Simulation summary

[r2SCAN+U] CsFeO2 (P42/mnm): unit cell volume = 1072 Å³, number of atoms in the cell = 48
[PET-OMAD-S (machine-learned potential)] ordered AlAs0.5Sb0.5 (R3m, No. 160): unit cell volume (hexagonal axes, 12 atoms) = 311.2 Å³